First-principles data

We ran hybrid DFT (HSE06) on rhombohedral PbGeF6 (space group No. 166) and found that its theoretical minimum vertical gap between the valence and conduction bands is 7.52 eV.
When LiV2O5 (space group P1) is calculated with r2SCAN+U, the theoretical minimum vertical gap between the valence and conduction bands is 1.14 eV.
We ran r2SCAN+rVV10 on orthorhombic BaCrUO7 (space group No. 63) and found that its theoretical minimum vertical gap between the valence and conduction bands is 0.53 eV.
When Cs2LiInH6 (space group R-3m) is calculated with DFT (r2SCAN), the theoretical minimum vertical gap between the valence and conduction bands is 2.17 eV.
We ran hybrid DFT (HSE06) on Cd2Mn3O8 (space group C2/m) and found that its theoretical minimum vertical gap between the valence and conduction bands is 3.28 eV.
We ran hybrid DFT (HSE06) on hexagonal K2ThO3 (space group No. 193) and found that its theoretical minimum vertical gap between the valence and conduction bands is 4.35 eV.
When monoclinic CsNbB2O6 (space group No. 8) is calculated with hybrid DFT (HSE06), the theoretical minimum vertical gap between the valence and conduction bands is 5.31 eV and the theoretical SOC-corrected band gap is 4.81 eV.
We ran hybrid DFT (HSE06) on monoclinic AuBrF (space group No. 12) and found that its theoretical minimum vertical gap between the valence and conduction bands is 2.04 eV.